{"formula": "ZnPt2O6", "sg": "P42/mnm", "xc": "DFT-r2SCAN", "unit cell volume [Å³]": 193.3, "number of atoms in the cell": 18}
{"formula": "LuLaSi2O7", "sg": "#5", "xc": "DFT-PBEsol", "unit cell volume [Å³]": 294.4, "number of formula units Z": 2}
{"formula": "AgVO8I2", "sg": "#56", "xc": "B3LYP", "remark": "it relaxed far from the starting structure", "unit cell volume (192 atoms) [Å³]": 2995, "volume per atom [Å³]": 15.60}
{"formula": "NiRhScY", "sg": "#216", "xc": "DFT-r2SCAN", "volume of the unit cell (Z = 4) [Å³]": 286.5}
{"formula": "ZnOsMnMo", "sg": "#216", "xc": "DFT-PBEsol", "cell volume [Å³]": 213.9, "number of atoms in the cell": 16, "volume per atom [Å³]": 13.37}
{"formula": "Co2Si3", "sg": "#164", "xc": "HSEsol", "cell volume [Å³]": 55.93, "number of formula units Z": 1}
{"formula": "C3H10CdNO7P", "sg": "#9", "xc": "r²SCAN+rVV10", "unit-cell volume [Å³]": 793.0, "number of atoms in the cell": 92, "volume per atom [Å³]": 8.620}
{"formula": "MgS2O7 (magnesium disulfate)", "sg": "#19", "xc": "DFT-r2SCAN", "unit cell volume [Å³]": 527.2, "number of atoms in the cell": 40}
{"formula": "Zn3K2P2Br2", "sg": "#46", "xc": "PET-OMAD-S (machine-learned potential)", "remark": "doubtful", "conventional cell volume [Å³]": 942.8, "number of formula units Z": 4}
{"formula": "Al10MgO16", "sg": "#160", "xc": "DFT-r2SCAN", "unit cell volume (hexagonal axes, Z = 3) [Å³]": 752.5}
{"formula": "AgGeSeF", "sg": "#129", "xc": "SevenNet-0 (machine-learned potential)", "unit cell volume (8 atoms) [Å³]": 151.5}
{"formula": "SrSn2S3", "sg": "P-3m1", "xc": "TM", "unit cell volume (Z = 1) [Å³]": 152.4}
{"formula": "LiLaIrO5", "sg": "P-1", "xc": "DFT-r2SCAN", "cell volume [Å³]": 185.6, "number of atoms in the cell": 16}
{"formula": "Ca2SF2", "sg": "#164", "xc": "DFT-r2SCAN", "unit-cell volume [Å³]": 86.30, "number of atoms in the cell": 5, "volume per atom [Å³]": 17.26}
{"formula": "Y3PS2", "sg": "#164", "xc": "DFT-PBEsol", "cell volume (6 atoms) [Å³]": 125.6}
{"formula": "Li2ScGaSe4", "sg": "I-4", "xc": "AM05", "unit cell volume (Z = 2) [Å³]": 404.5, "volume per atom [Å³]": 25.28}
{"formula": "MgSrSi", "sg": "#62", "xc": "LAK", "unit cell volume [Å³]": 303.6, "number of atoms in the cell": 12}
{"formula": "LaScO3 (lanthanum scandium oxide)", "sg": "#156", "xc": "RPBE", "unit cell volume [Å³]": 73.27, "number of formula units Z": 1, "volume per atom [Å³]": 14.65}
{"formula": "LiO (dilithium peroxide)", "sg": "#189", "xc": "BEEF-vdW", "unit-cell volume [Å³]": 100.2, "number of atoms in the cell": 12}
{"formula": "Cu2FeGaO4", "sg": "P-3m1", "xc": "r²SCAN+U", "cell volume [Å³]": 89.12, "number of atoms in the cell": 8}
{"formula": "PuCsF4", "sg": "#62", "xc": "r²SCAN+U", "unit cell volume (24 atoms) [Å³]": 422.9}
{"formula": "TiMnIrZn", "sg": "F-43m", "xc": "DFT-PBEsol", "unit cell volume [Å³]": 214.5, "number of formula units Z": 4}
{"formula": "BiSF", "sg": "#156", "xc": "r²SCAN+D3(BJ)", "volume of the unit cell [Å³]": 60.31, "number of formula units Z": 1}
{"formula": "Al2CuZr2", "sg": "#127", "xc": "DFT-r2SCAN", "unit cell volume [Å³]": 180.7, "number of formula units Z": 2, "volume per atom [Å³]": 18.07}
{"formula": "tetragonal BaTiO3", "sg": "P4mm", "xc": "DFT (LDA)", "unit cell volume [Å³]": 61.73, "number of formula units Z": 1}
{"formula": "AuNbSr2O6", "sg": "#225", "xc": "DFT-PBE", "unit-cell volume (Z = 4) [Å³]": 562.6, "volume per atom [Å³]": 14.07}
{"formula": "TaAuO4", "sg": "#15", "xc": "r²SCAN+rVV10", "conventional cell volume (Z = 4) [Å³]": 308.9, "volume per atom [Å³]": 12.87}
{"formula": "AlCu2Ni", "sg": "#139", "xc": "r²SCAN+rVV10", "cell volume V [Å³]": 92.33, "number of formula units Z": 2}
{"formula": "Zn4AsPN6", "sg": "#8", "xc": "DFT-PBEsol", "conventional cell volume [Å³]": 261.6, "number of formula units Z": 2}
{"formula": "SnGeSb", "sg": "#164", "xc": "PET-MAD-S 1.6 (machine-learned potential)", "conventional cell volume (6 atoms) [Å³]": 207.9}
{"formula": "W2SnS4Se2", "sg": "Cm", "xc": "r²SCAN+D3(BJ)", "volume of the unit cell [Å³]": 370.3, "number of formula units Z": 2}
{"formula": "FeOCl (ferric oxychloride)", "sg": "#59", "xc": "DFT-PBE", "unit cell volume [Å³]": 111.2, "number of atoms in the cell": 6}